DFT results

r2SCAN run on orthorhombic C1 N2 Ti3 [Immm, no. 71] finished: total magnetic moment = 0.00 μB per formula unit
r2SCAN run on orthorhombic Fe2 N1 P1 Sr1 [Cmcm, no. 63] finished: total magnetic moment = 0.00 μB per formula unit
r²SCAN+rVV10 run on rhombohedral Ag3 O8 Pd3 Y1 [R-3m, no. 166] finished: total magnetic moment = 0.00 μB per formula unit
r2SCAN run on tetragonal Al3 Fe4 Ge1 [P4/mmm, no. 123] finished: total magnetic moment = 0.00 μB per formula unit
r2SCAN run on tetragonal Ag1 Mg1 Zr2 [P4mm, no. 99] finished: total magnetic moment = 0.00 μB per formula unit
r2SCAN run on trigonal Al2 Co3 Mn1 [P-3m1, no. 164] (remark: other calculations of this phase find no net moment) finished: total magnetic moment = 4.41 μB per formula unit
PBEsol run on tetragonal Fe6 Mn1 Ni1 [P4/mmm, no. 123] (remark: another spin order may be lower) finished: total magnetic moment = 15.62 μB per formula unit
HSE06 run on rhombohedral Rb1 Se2 Sm1 [R-3m, no. 166] (remark: other calculations of this phase find no net moment) finished: total magnetic moment = 5.0 μB per formula unit
PBEsol run on Lu4GaTe3 [Cmmm] finished: total magnetic moment = 0.00 μB per formula unit
r²SCAN+rVV10 run on orthorhombic Br1 Cl3 Pu1 [Cmcm, no. 63] finished: total magnetic moment = 4.0 μB per formula unit
PBE0 run on rhombohedral Al31 Fe1 O48 [R3, no. 146] (remark: the magnetic order is undecided) finished: total magnetic moment = 5.00 μB per formula unit
r²SCAN+U run on tetragonal Li₃CrO₄ (lithium chromate(V)) [I-42m, no. 121] finished: total magnetic moment = 1.00 μB per formula unit